Calculated properties

kesterite MgCu2SnSe4, applied [110]–[001] shear of +3% by r²SCAN (remark: without LO-TO splitting) => highest phonon wavenumber at q = 0 (without LO–TO splitting) 285 cm^-1
UNi2In (Fm-3m), +2.4% biaxial strain in the (001) plane by PBEsol (remark: without LO-TO splitting) => highest phonon wavenumber at q = 0 (without LO–TO splitting) 166 cm^-1
Ba(OH)Br·2H2O (P4/nmm) by r2SCAN+rVV10 (remark: without LO-TO splitting) => highest phonon wavenumber at q = 0 (without LO–TO splitting) 3839 cm^-1
rhombohedral In4GaP2Sb3 (R3m, No. 160), (0001) in-plane biaxial strain of -1% by SevenNet-l3i5+D3(BJ) (machine-learned potential) (remark: without LO-TO splitting) => highest phonon wavenumber at q = 0 (without LO–TO splitting) 361 cm^-1
cubic HfMnAuRh (F-43m, No. 216) by r²SCAN (remark: without LO-TO splitting) => highest phonon wavenumber at q = 0 (without LO–TO splitting) 181 cm^-1
Heusler Fe2TiGe by r²SCAN (remark: without LO-TO splitting) => highest phonon wavenumber at q = 0 (without LO–TO splitting) 306 cm^-1
orthorhombic Sc5GaN6 (Pmmm, No. 47) by PBEsol (remark: without LO-TO splitting) => highest phonon wavenumber at q = 0 (without LO–TO splitting) 661 cm^-1
beta-K2CrO4 by HSE06 (remark: without LO-TO splitting) => highest phonon wavenumber at q = 0 (without LO–TO splitting) 992 cm^-1
trigonal RhSF (P3m1, No. 156) by r2SCAN+rVV10 (remark: without LO-TO splitting) => highest phonon wavenumber at q = 0 (without LO–TO splitting) 472 cm^-1
tetragonal CaAlIn5 (P4/mmm, No. 123) by PET-MAD-S 1.6 (machine-learned potential) (remark: without LO-TO splitting) => highest phonon wavenumber at q = 0 (without LO–TO splitting) 224 cm^-1
cubic AgAsF6 (Fm-3m, No. 225) by r²SCAN (remark: has imaginary modes; without LO-TO splitting) => highest phonon wavenumber at q = 0 (without LO–TO splitting) 661 cm^-1
monoclinic In2CuGa3O6 (C2/m, No. 12) by r²SCAN (remark: without LO-TO splitting) => highest phonon wavenumber at q = 0 (without LO–TO splitting) 647 cm^-1